Calculated properties

rhombohedral SnIn4CaS8 [R3m]
functional: r²SCAN+rVV10
L* value: 55
CIE a*: 1
CIELAB b* (+ yellow, − blue): -7
C* (CIELAB color): 7

cubic ZnRh2Co [Fm-3m]
functional: DFT-r2SCAN
L* value: 84
CIE a*: 1
CIELAB b* (+ yellow, − blue): 2
C* (CIELAB color): 3

C14 Mg2Sr [P6_3/mmc]
functional: DFT-r2SCAN
L* value: 87
CIE a*: 8
CIELAB b* (+ yellow, − blue): 4
C* (CIELAB color): 9

orthorhombic Ni2YGe [Pnma]
functional: DFT-r2SCAN
L* value: 80
CIE a*: -1
CIELAB b* (+ yellow, − blue): 9
C* (CIELAB color): 9